DFT results

formula & space group & functional & remark & result \\
\hline
AlTaO4 & P-4m2 & PET-OMat-S (machine-learned potential) & - & conventional cell volume 60.81 Å³; number of formula units Z 1; volume per atom 10.13 Å³ \\
cubic Au6MgAl & Fm-3m & GGA-PBEsol & - & unit cell volume (Z = 4) 533.3 Å³ \\
orthorhombic SbGaS2Se & Cmc21 & rev-vdW-DF2 & - & unit cell volume 506.2 Å³; number of atoms in the cell 20; volume per atom 25.31 Å³ \\
rhombohedral NiMnF6 & R-3 & GGA-PBE & - & cell volume (hexagonal axes) 291.4 Å³; number of atoms in the cell 24 \\
trigonal WMo3SSe7 & P3m1 & GFN1-xTB (tight binding) & doubtful: it relaxed to a cell whose proportions differ from the given one's by over 8% & unit-cell volume 233.3 Å³; number of formula units Z 1 \\
8H-zinc(II) sulfide & P63mc & r²SCAN & - & unit cell volume 313.1 Å³; number of atoms in the cell 16 \\
K5AuO2Te & P4/mmm & HSE & - & unit cell volume (9 atoms) 270.6 Å³; volume per atom 30.07 Å³ \\
monoclinic Mg4ZrSnO8 & P2/m & r²SCAN & - & volume of the unit cell 157.5 Å³; number of formula units Z 1 \\